r2SCAN+SOC gives Ni3Au2CuSn2 (Pm) ([100] axis strained by +2.4%, remaining dimensions unchanged) a density of electronic states g(E) within roughly 0.2 eV on either side of the Fermi level of 0.550 states/eV per atom.
r2SCAN meta-GGA predicts that a (010)-cut slab of Pt5In (thickness ≈ 8 Å, indexed as {110} in the underlying cubic cell, Au substituted for the outermost Pt) has a density of electronic states g(E) within roughly 0.2 eV on either side of the Fermi level of 0.614 states/eV per atom.
LDA+SOC predicts that MnPtCoAl (F-43m) has a density of electronic states g(E) within roughly 0.2 eV on either side of the Fermi level of 0.399 states/eV per atom, a largest on-site spin moment of 3.295 μ_B and a magnitude of the largest atomic orbital magnetic moment of 0.046 μ_B.
HSE06 hybrid DFT predicts that TaZnAl2 (I4/mmm) has a density of electronic states g(E) within roughly 0.2 eV on either side of the Fermi level of 0.299 states/eV per atom and an average vF of 6.364 10⁵ m/s.
DFT-LDA predicts that Cr4Zn2CAs (P-3m1) has a density of electronic states g(E) within roughly 0.2 eV on either side of the Fermi level of 1.068 states/eV per atom and a largest on-site spin moment of 0.000 μ_B.
HSE06 hybrid DFT predicts that B1 ScS has a density of electronic states g(E) within roughly 0.2 eV on either side of the Fermi level of 0.420 states/eV per atom and an average vF of 9.213 10⁵ m/s.
HSE06 hybrid DFT gives Pt2AuAl (P4/mmm) (constrained to the Pt2CuAl lattice) a density of electronic states g(E) within roughly 0.2 eV on either side of the Fermi level of 0.127 states/eV per atom.
OFR2 gives Y2Ni2Ga (Immm) a density of electronic states g(E) within roughly 0.2 eV on either side of the Fermi level of 0.692 states/eV per atom.